As measured, Ge (Fd-3m) at ambient pressure has a shear modulus of 54.8 GPa, a C11 of 128.53 GPa (single crystal, 293 K, high purity), a C12 of 48.8 GPa (single crystal, 298 K) and a Poisson's ratio of 0.278 (close to -s12/s11, cube-axis value). As measured, Ge (diamond, Fd-3m) at ambient pressure has a Young's modulus of 137.1 GPa (single crystal, in the (111) plane) and a C44 of 68.3 GPa (298 K, ultrasound). Calculations on diamond-cubic Ge [Fd-3m] (at 1.5 GPa) with DFT (PBEsol) yield a Hill shear modulus of 49.71 GPa, a Hill Young's modulus EH of 122.0 GPa, an elastic modulus C11 of 122.7 GPa, an elastic modulus C12 of 50.49 GPa, an elastic modulus C44 of 61.57 GPa and a VRH Poisson's ratio of 0.227. Experimentally, Cd (P63/mmc) has a shear modulus of 24 GPa (polycrystal, 298 K), a Young's modulus of 49.9 GPa (A3), a C11 of 115.8 GPa (single crystal, 298 K) and a C12 of 39.77 GPa (hexagonal, single crystal, 298 K). Calculations on hcp cadmium metal with DFT (PBEsol) yield a DOS within ~0.2 eV of EF of 0.284 states/eV per atom, a ⟨vF⟩ of 11.84 10⁵ m/s, a Hill shear modulus of 10.37 GPa, a Hill Young's modulus EH of 29.42 GPa, an elastic modulus C11 of 84.55 GPa and an elastic modulus C12 of 54.81 GPa. With DFT (r2SCAN), we obtain for V₂LuK₂RbO₈ [P3̄m1, No. 164] an electron DOS mass of 2.81 m_e, a smallest principal value of the conduction-band effective mass tensor of 1.47 m_e, an electron effective mass in the heaviest direction of 3.48 m_e, an interband spacing to the next-higher band at the electron band edge of 0.00 eV, a hole density-of-states effective mass of 12.49 m_e and a smallest principal effective mass of holes of 4.12 m_e. With spin-polarised G0W0 from HSE06 (with PBE+U's spin-orbit coupling added), we obtain for CrKSe [P4/nmm, No. 129] (start: HSE06) a conduction band edge spin splitting (HSE06+G0W0 with SOC) of 0.00 eV and a separation between the CBM and the lowest empty d state in spin-orbit-corrected one-shot GW starting from HSE06 of 3.03 eV. When unstrained KF (cubic, Fm-3m) is measured, the density is 2.48 g/cm³ (298 K). Calculations on carobbiite (potassium fluoride) (biaxially strained by +2% in the (001) plane) with DFT (PBEsol) yield a mass density of 2.498 g/cm3, an average nearest-neighbour interatomic distance of 2.634 Å, a d_min(K–first shell) of 2.634 Å, a longest K–neighbour distance in the first coordination sphere of 2.708 Å and a lattice strain perpendicular to the (001) planes of -0.798 %. Calculations on SnPtTe [P2₁3, No. 198] (start: HSE06) with G0W0 from HSE06 yield a lowest direct QP gap from one-shot GW starting from HSE06 of 0.68 eV and an excess of the smallest direct quasiparticle bandgap over the fundamental one in one-shot GW from HSE06 of 0.26 eV. With DFT (r2SCAN), we obtain for β-ThNa₂F₆ a theoretical Eg^dir of 7.40 eV. With DFT (r2SCAN), we obtain for RhScGe [P6̄2m, No. 189] a mass density of 7.44 g/cm3, an E_hull (compound itself excluded from the hull) of -64 meV per atom, a cohesion energy of 5.50 eV/atom and a total DOS at the Fermi energy of 0.34 per eV per atom. With DFT (r2SCAN), we obtain for Al₃CoTh₃Si₂ [P6̄2m, No. 189] a formation enthalpy of -0.57 eV/atom. Calculations on Ni₆FeOs [C2/m, No. 12] (biaxially strained by +3% in the (001) plane) with MACE-MPA-0 (machine-learned potential) yield a V/N of 11.9 Å^3/atom. Calculations on Pt₂YTe₆ [P3̄m1, No. 164] with rev-vdW-DF2 yield a magnetic moment per atom of 0.00 μB/atom. With r²SCAN+rVV10, we obtain for tantalum pentafluoride [I4/m, No. 87] a shear modulus of 26.9 GPa and a Young's modulus of elasticity of 64.3 GPa. Calculations on MnCoRb₂O₄ [I4̄, No. 82] with r²SCAN+U yield a theoretical band gap of 0.00 eV. Calculations on TaVSi [Pnma] with DFT (r2SCAN) yield a formation enthalpy of -0.68 eV/atom. With PBEsol on HSE06 bands + spin-orbit coupling, we obtain for GeSiC2 [P-6m2] a 300 K electron mobility averaged over x, y and z of 157.7 cm2/V·s, an electron mobility perpendicular to the c axis at room temperature of 210.2 cm2/V·s, an electron mobility (∥ c, 300 K) of 52.80 cm2/V·s, a 300 K hole mobility μp, avg. over crystal directions of 50.55 cm2/V·s, a hole mobility in the ab plane at room temperature of 67.47 cm2/V·s and a hole mobility μh along [001] at room temperature of 16.72 cm2/V·s. Calculations on LaPd2As2 [I4/mmm] with phonons alone in r²SCAN, at 300 K yield a r2SCAN electron mean free path at room temperature of 5.0 nm.